DFT results

formula & symmetry & functional & result \\
\hline
C$_{26}$H$_{30}$N$_{8}$O$_{6}$S$_{2}$ & P$\bar{1}$ & r2SCAN+rVV10 & 2p orbital population per N atom (occupied states) 3.9; normalized first moment of the occupied N 2p projected density of states about the VBM -5.47 eV; 3p orbital population per S atom (occupied states) 1.4; normalized first moment of the occupied S 3p projected density of states about the VBM -7.11 eV \\
CoMn$_{5}$(PO$_{4}$)$_{6}$ & P1 & r2SCAN+U & 3d orbital population per Co atom (occupied states) 6.7; normalized first moment of the occupied Co 3d projected density of states about the VBM -5.46 eV; 3d orbital population per Mn atom (occupied states) 4.9; normalized first moment of the occupied Mn 3d projected density of states about the VBM -3.64 eV; 3p orbital population per P atom (occupied states) 1.0; normalized first moment of the occupied P 3p projected density of states about the VBM -5.98 eV \\